Calculated properties

L21 NbCo2Al, -0.8% biaxial strain in the (001) plane by PBEsol+DMFT => electronic heat capacity coefficient γ 27.932 mJ/(mol K²)
Co3CuAl2 [P4mm], (110) surface, 3.9 Å film by PBEsol+DMFT => electronic heat capacity coefficient γ 82.80 mJ/(mol K²)
SrPd2SnP [I4mm, No. 107], -1.2% biaxial strain in the (001) plane by PBEsol+DMFT => electronic heat capacity coefficient γ 4.120 mJ/(mol K²)
CoSc2O [R-3m, No. 166], -2% uniaxial strain along [0001] by PBEsol+DMFT => electronic heat capacity coefficient γ 8.100 mJ/(mol K²)
HfTiNb2Ge2 [I4mm, No. 107] by PBEsol+DMFT => electronic heat capacity coefficient γ 8.358 mJ/(mol K²)
Hf3TiSe5Te3 [P3m1, No. 156], +0.8% uniaxial strain along [1-100] by PBEsol+DMFT => electronic heat capacity coefficient γ 5.29 mJ/(mol K²)
TiSnPtSe6 [P312], at 8 GPa by PBEsol+DMFT => electronic heat capacity coefficient γ 4.194 mJ/(mol K²)
Ru6CoAu [Pm-3, No. 200] by PBEsol+DMFT => electronic heat capacity coefficient γ 46.160 mJ/(mol K²)